{"formula": "CuAuCdSiTe4", "sg": "I-4, No. 82", "xc": "optB88-vdW", "volume of the conventional unit cell [Å³]": 493.5, "number of formula units Z": 2, "volume per atom [Å³]": 30.84}
{"formula": "h-TbInO3", "xc": "optB88-vdW", "volume of the conventional unit cell [Å³]": 431.1, "number of atoms in the cell": 30}
{"formula": "Ta4Ru3Co", "sg": "I4/mmm, No. 139", "xc": "GGA-PBEsol", "volume of the conventional unit cell (16 atoms) [Å³]": 242.1}
{"formula": "WMoGeSi3", "sg": "Amm2, No. 38", "xc": "BLYP", "volume of the conventional unit cell (12 atoms) [Å³]": 177.8, "volume per atom [Å³]": 14.82}
{"formula": "LuAu2", "sg": "I4/mmm", "xc": "DFT-LDA", "volume of the conventional unit cell (6 atoms) [Å³]": 113.0, "volume per atom [Å³]": 18.83}
{"formula": "Cd3S2Te", "sg": "Imm2", "xc": "PET-OMAD-S (machine-learned potential)", "volume of the conventional unit cell [Å³]": 330.6, "number of atoms in the cell": 12}
{"formula": "AgSF6", "sg": "Fm-3m, No. 225", "xc": "MS1", "volume of the conventional unit cell (32 atoms) [Å³]": 548.6}
{"formula": "SrMnO2", "sg": "R-3m, No. 166", "xc": "r2SCAN+U", "volume of the conventional unit cell (hexagonal axes) [Å³]": 165.4, "number of atoms in the cell": 12, "volume per atom [Å³]": 13.78}